DFT results

Formula	Symmetry	Theory	Remark	Result
Ag2 Au2 Ba1 Mg6	Amm2, orthorhombic	DFT (PBEsol)	-	conventional cell volume (22 atoms) 477.9 Å³
ramsdellite MnO2	Pnma, orthorhombic	DFT (PBEsol)	-	cell volume V 117.3 Å³; number of formula units Z 4
ZrCr2Al4	I4/mmm	r2SCAN meta-GGA	-	cell volume 222.0 Å³; number of formula units Z 2
La1 O2 Zn1	P-1, triclinic	r2SCAN meta-GGA	-	volume of the conventional unit cell 143.9 Å³; number of formula units Z 2
TaTiMo4	P-3m1	GAM	-	conventional cell volume 96.82 Å³; number of atoms in the cell 6
ZnInSnSe4	Imma	r2SCAN+rVV10	-	volume of the conventional unit cell (Z = 4) 703.1 Å³
As1 Rh1 Sc1	P-62m, hexagonal	DFT (PBE)	-	unit cell volume 149.3 Å³; number of atoms in the cell 9
Ba1 Mg1 Pd1 Sr1	R3m, rhombohedral	DFT (PBEsol)	-	volume of the conventional unit cell (hexagonal axes, 12 atoms) 437.9 Å³
Pd8GaTe2	P-1	DFT (PBEsol)	doubtful: it relaxed to a cell whose proportions differ from the given one's by over 8%	unit cell volume 178.1 Å³; number of formula units Z 1
Fe1 Na1 O5 P1	P1, triclinic	r2SCAN+U	-	unit cell volume (16 atoms) 197.1 Å³
cinnabar CdTe	P3221, trigonal	HSE06+D3	-	unit cell volume 177.7 Å³; number of atoms in the cell 6
Nd1 Ta2 Zr3	P-3m1, trigonal	r2SCAN meta-GGA	-	conventional cell volume 136.6 Å³; number of formula units Z 1; volume per atom 22.77 Å³
Cd4S3Te	Pmn21	r2SCAN+D4	-	volume of the conventional unit cell 436.1 Å³; number of formula units Z 2
Gd3Ni2TaO9	P21/c	r2SCAN+U	-	unit-cell volume 711.0 Å³; number of atoms in the cell 60
Hg1 S4 Sn1 Tl2	C2, monoclinic	r2SCAN meta-GGA	-	unit cell volume 439.7 Å³; number of formula units Z 2
C4H6NiS6	P21/c, monoclinic	r2SCAN+rVV10	-	cell volume 489.9 Å³; number of formula units Z 2
Al2 Ga1 In1 S6	Cm, monoclinic	DFT (PBEsol)	-	cell volume V 403.6 Å³; number of formula units Z 2
As2 Cd1 O6	P-31m, trigonal	DFT (PBEsol)	-	cell volume 101.6 Å³; number of atoms in the cell 9; volume per atom 11.29 Å³
La1 Zn1	R-3m, rhombohedral	PET-OMat-S (machine-learned potential)	-	conventional cell volume (hexagonal axes, Z = 3) 159.4 Å³
Ba2 Bi1 La1 O6	C2/m, monoclinic	r2SCAN+D3(BJ)-ATM	-	volume of the unit cell (20 atoms) 338.5 Å³
Gd3 Mo1 O6	R-3, rhombohedral	DFT (PBE)	-	unit cell volume (hexagonal axes) 888.0 Å³; number of formula units Z 6
Ac1 F4 H1	Cmcm, orthorhombic	r2SCAN meta-GGA	-	unit cell volume 384.7 Å³; number of formula units Z 4
Mg4CuS5	I4/mmm	DFT (PBE)	-	volume of the conventional unit cell 350.7 Å³; number of formula units Z 2; volume per atom 17.53 Å³
ilmenite-type LiAsO3	R-3	r2SCAN meta-GGA	-	unit cell volume (hexagonal axes) 284.7 Å³; number of formula units Z 6
Co1 Ni3 Si8	P4/mmm, tetragonal	DFT-LDA	-	unit cell volume 151.3 Å³; number of atoms in the cell 12
Nb1 O5 U1	Pbcm, orthorhombic	r2SCAN meta-GGA	-	cell volume (Z = 4) 395.6 Å³
Ca4 O11 Zr4	Amm2, orthorhombic	DFT (PBEsol)	-	unit-cell volume 524.5 Å³; number of formula units Z 2
Pb1 Se4 W1	I41/a, tetragonal	DFT (PBEsol)	-	unit cell volume (Z = 4) 669.1 Å³
C6 Mg1 N6 Na4 S6	P-31c, trigonal	r2SCAN meta-GGA	-	volume of the unit cell 888.3 Å³; number of formula units Z 2; volume per atom 19.31 Å³
Cu1 La2 Mn1 O8 Sr2	P4/mmm, tetragonal	r2SCAN+U	-	cell volume V (14 atoms) 185.1 Å³
F6 K1 Rb2 W1	Fm-3m, cubic	r2SCAN+U	-	volume of the unit cell 753.6 Å³; number of atoms in the cell 40
Cu1 Ga2 Ta1	P4/mmm, tetragonal	r2SCAN meta-GGA	-	cell volume (Z = 1) 58.24 Å³